Calculated properties

Formula, Space group, System, Method, Remark, Result
Ir₂RhSi₂, #164, -, r²SCAN, -, states at the Fermi level 0.20 per eV per atom
In₅AuSc, #123, uniaxially strained by -3% along [001], r²SCAN, -, "density of states within about 0.2 eV of the Fermi level 0.424 states/eV per atom; energy relative to the unstrained cell 4.751 meV/atom; uniaxial stress, positive in tension -2.230 GPa"
RhMgCa, #62, -, r²SCAN, -, plasma frequency 3.61 eV; rms Fermi velocity 5.39 ×10⁵ m/s; resistivity times mean free path 21.8 ×10⁻¹⁶ Ω m²; lowest plasma frequency 3.44 eV; highest plasma frequency 3.85 eV; resistivity times mean free path along best axis 19.1 ×10⁻¹⁶ Ω m²
ScAg/Ge(001) contact, -, -, r2SCAN with HSE06 band edges, this method failed its lab check, electron barrier 0.25 eV; hole barrier 0.41 eV
PbCdKRb, #40, -, HSE06, -, calculated band gap 0.35 eV
LiPdPt₂Sc₄, #166, -, PET-OMat-S (machine-learned potential), without LO-TO splitting, top optical phonon 364 cm⁻¹
CsTlGa2Cl8, R-3, -, r2SCAN+rVV10, -, distance to the next valence band 0.44 eV
Ga₅RhZr₃ (10-10), #189, 11.4 Å thick layer, r²SCAN, -, surface energy 1.52 J/m²
RuY₃Ca, #12, -, r²SCAN, -, states at the Fermi level 0.72 per eV per atom
WFe₂MgSr₆O₁₄, #85, -, r²SCAN, the magnetic order is undecided, largest atomic moment 3.20 μB; magnetisation 0.30 T; size of the spin polarisation at Fermi level 63 %; lead of parallel spins over the best other order 0.0 meV per magnetic atom
AgY₄Se₂S, #10, -, r²SCAN, -, reflectance (450 nm) 32 %; reflectance (550 nm) 42 %; reflectance (633 nm) 47 %; reflectance (650 nm) 48 %
V₂O₁₁Se₂, #15, "F on the O site, Wyckoff site 8f, x = 0.15, y = 0.12, z = 0.91", r2SCAN with HSE06 band edges, further charges may be stable, emission width at 300 K (hole capture at charge 0) 0.62 eV
Au₇Ca₃Si₄, #44, -, r²SCAN, -, states at the Fermi level 0.32 per eV per atom
Ni₂La₃Si₃, #63, -, r²SCAN, -, reflectance (450 nm) 48 %; reflectance (550 nm) 50 %; reflectance (633 nm) 47 %; reflectance (650 nm) 47 %
WLa₂O₆, #31, -, HSE06, -, net moment 0.00 μB per atom
"Fd-3m C(100) on P63mc ZnO(11-20), fit 4", -, -, r2SCAN+rVV10, -, shortest distance across 1.24 Å
NbRbB₂O₆, #31, -, HSE06, -, calculated band gap 4.84 eV
HfInLiBr₆, #163, -, r2SCAN+rVV10, -, nearest neighbours (Hf–Br) 2.61 Å; nearest neighbours (Li–Br) 2.71 Å; nearest neighbours (In–Br) 3.20 Å
ZrTe₅, #63, for T = 600 K, r2SCAN+rVV10, -, cubic forces at classical thermal displacements percent of harmonic 27; four phonon percent of heat carrying phonons scattering 20; tunnelling percent of conductivity 9
VAg₆F₁₂, #148, -, r²SCAN, -, energy above hull 17 meV/atom; cohesive energy 3.47 eV/atom; density 5.41 g/cm³
BiCaSbO₄, #8, 1/1 superlattice, PBEsol, -, mean distance from Bi to its 3 nearest neighbours 2.189 Å; mean distance from Sb to its 3 nearest neighbours 2.096 Å
Sn₃CaS₄, #6, -, HSE06, -, calculated least direct gap 0.91 eV; calculated band gap with spin-orbit coupling 0.70 eV; calculated least direct gap with spin-orbit coupling 0.84 eV
YPO₄(100) [I4₁/amd]/TiS₂(0001) [P-3m1] junction, -, -, r2SCAN+rVV10 with HSE06 band edges, -, valence offset (film less substrate) -2.45 eV; conduction offset (film less substrate) 4.81 eV
MnPd12Zn3, P4/mmm, -, r2SCAN + spin-orbit coupling, -, spin magnetisation 0.25 T
Cs₄H₂BrF, #74, -, r2SCAN+rVV10, -, "electrons per atom (filled shells, F 2p) 5.8; band centre from the valence band top (filled shells, F 2p) -2.90 eV"
TaHf₂N₂, #166, -, HSE06, -, calculated band gap 0.00 eV
cochromite (Cr₂CoO₄), -, "(110) surface, a half layer of O termination above a half layer of Cr, a half layer of O and CoCrO₂", r2SCAN+U, -, moment within spheres of topmost atoms (Cr) 2.16 μB; moment within spheres of topmost atoms (Co) 2.42 μB
EuMn2Sb2, P-3m1, -, r2SCAN+rVV10, -, states at the Fermi level per eV per atom of its element (Eu 5d) 0.12; states at the Fermi level per eV per atom of its element (Eu 4f) 0.21; states at the Fermi level per eV per atom of its element (Mn 3d) 0.082; states at the Fermi level per eV per atom of its element (Sb 5s) 0.001; states at the Fermi level per eV per atom of its element (Sb 5p) 0.029
Zr₃TiC₂Sn₂, #156, -, PET-OMAD-S (machine-learned potential), -, energy of formation -0.86 eV per atom
β-ZnP₂, -, "In on the Zn site (site 1 of 2), 1 out of 8", HSE06, -, substitution energy 1.50 eV
CdPdPt2O6, Cmmm, -, r2SCAN + spin-orbit coupling, -, valence spin splitting 0.00 meV; valence spin splitting coefficient α 0.00 eV Å; conduction spin splitting 0.00 meV; conduction spin splitting coefficient α 0.00 eV Å
TlMg₈ (33-1), #12, -, r²SCAN, -, work function 3.64 eV